[r²SCAN] SrB4O7 (strontium tetraborate) [No. 31], neutral O monovacancy: change in net spin moment caused by a single vacancy = 0.00 μ_B
[r²SCAN] CeRu2Si2 [No. 139], (101) surface, terminated by half a layer of Ce, with Ru beneath: tensile surface stress τ averaged over in-plane directions = 1.2 N/m
[r²SCAN] BaMg9Ga2 [No. 141]: density of electronic states at ε_F = 0.40 per eV per atom
[r2SCAN+rVV10 with HSE06 band edges] Ti(0001)/ZnO(11-20) contact (remark: this method failed a lab check: a barrier's change between two metals on one substrate): n-type SBH = -0.132 eV, p-type SBH = 2.65 eV
[HSE06] ScInSe2 [No. 160], P dopant on a Se site (site 2 of 2), 1 out of 14 (remark: doubtful: it includes the strain energy of another functional's geometry): ΔE_sub = 1.8 eV
[r²SCAN] FePdPtCu [No. 119]: logarithmic volume derivative of the magnetic moment = 0.23, modulus of hydrostatic compression = 200 GPa
[r²SCAN] FrCdCl3 [No. 221]: static k value = 10
[r²SCAN] CsRuIO6 [No. 149]: DOS effective mass m_d* of the conduction band = 12 mₑ, electron effective density of states (Nc) at 300 K = 1e+21 cm^-3, CB1–CB2 separation within the CBM spin channel = 0.00 eV, exchange splitting between the conduction band minima of the two spin channels = 1.10 eV, m_h = 1.6 mₑ, valence band DOS mass = 3.1 mₑ
[r2SCAN + SOC] Sr7CaPd2O12 [No. 155], electrons: thermoelectric power at 900 K and a carrier density of 1e+18 cm⁻³ = -842 uV/K, thermoelectric power at 900 K and a carrier density of 1e+19 cm⁻³ = -643 uV/K, thermoelectric power at 900 K and a carrier density of 1e+20 cm⁻³ = -445 uV/K, thermoelectric power at 900 K and a carrier density of 1e+21 cm⁻³ = -245 uV/K
[PBEsol] GdC2 (gadolinium dicarbide) [No. 15]: volume per atom = 14 Å³ per atom
[r²SCAN] La3Cr2N6 [No. 139]: PDOS(E_F) of lanthanum 5d orbitals per eV per atom of La = 0.11, PDOS(E_F) of lanthanum 4f orbitals per eV per atom of La = 0.046, PDOS(E_F) of chromium 3d orbitals per eV per atom of Cr = 1.06, PDOS(E_F) of nitrogen 2p orbitals per eV per atom of N = 0.22
[r²SCAN] Hf2AuSi2 [No. 127]: CIELAB lightness L* = 75, a* coordinate in CIELAB color space = 2, b* = 1, chroma C* = 2
[r2SCAN+rVV10 with HSE06 band edges] BaCl2(100) grown on NaTmS2(0001) (remark: 4f levels left out): valence-band edge of BaCl2 above that of NaTmS2 = -2.70 eV, conduction-band edge of BaCl2 above that of NaTmS2 = 0.39 eV
[HSE06] AgCuZnSiTe4 [No. 82]: computed energy band gap = 1.4 eV
[r²SCAN] VRuRhGa [No. 216]: V magnetic moment = 0.99 μ_B, Ru magnetic moment = -0.14 μ_B, Rh magnetic moment = 0.08 μ_B
[r2SCAN with HSE06 band edges] Cs2I4O11 [No. 14], S dopant on an O site, Wyck. 4e, frac. coords [0.4, 0.03, 0.61] (remark: further charges may be stable): E_ZPL (electron capture, initial charge +2) = 2.53 eV, classical barrier for nonradiative electron capture in the +2 charge state = 0.02 eV
[r²SCAN] GaSb3(PO4)6 [No. 146], absolute temperature 600 K: ω at 50% κ_ph accumulation (100 nm grains) = 59 cm-1, ω at 90% κ_ph accumulation (100 nm grains) = 256 cm-1
[r²SCAN] hexagonal holmium hydroxide: vibrational free energy F_vib at T = 50 K = 165 meV per atom, vibrational free energy F_vib at T = 100 K = 164 meV per atom, vibrational free energy F_vib at T = 200 K = 157 meV per atom, vibrational free energy F_vib at T = 298 K = 144 meV per atom, vibrational free energy F_vib at T = 600 K = 76 meV per atom, vibrational free energy F_vib at T = 1000 K = -60 meV per atom
[HSE06 + SOC] MgZrPt2Sb2 [No. 122]: a-axis electrical conductivity per relaxation time σ/τ of the undoped material at 300 K = 6.7e-05 ×10¹⁸ per Ω m s, a-axis electrical conductivity per relaxation time σ/τ of the undoped material at 600 K = 0.017 ×10¹⁸ per Ω m s, a-axis electrical conductivity per relaxation time σ/τ of the undoped material at 900 K = 0.17 ×10¹⁸ per Ω m s, intrinsic electrical conductivity in the c direction divided by the relaxation time at 300 K = 0.00014 ×10¹⁸ per Ω m s, intrinsic electrical conductivity in the c direction divided by the relaxation time at 600 K = 0.028 ×10¹⁸ per Ω m s, intrinsic electrical conductivity in the c direction divided by the relaxation time at 900 K = 0.22 ×10¹⁸ per Ω m s
[r²SCAN] Ba3Rh2ZrO9 [No. 194]: computed band gap of the insulating spin channel = 2.31 eV
[r²SCAN] Ca2Ni4AlSn3 [No. 115]: Sn 5p orbital occupancy per atom = 3.3, DOS-weighted average of E − E_F over occupied Sn 5p states = -2.94 eV
[r2SCAN+rVV10] Cs5SbO4F2 [No. 38]: computed energy band gap = 3.5 eV
[rVV10] VTaCSe2 [No. 156], +1.5% biaxial strain parallel to (11-20), zero out-of-plane strain: frequency of the lowest Γ-point optical mode (negative values denote imaginary frequencies) = 96.70 cm-1
[r2SCAN+U] trirutile Ta2VO6: modulus of rigidity (G) = 93.1 GPa, elastic modulus (E) = 243 GPa, ν = 0.30, density = 8.09 g/cc, modulus of hydrostatic compression = 206 GPa, universal anisotropic index = 1.7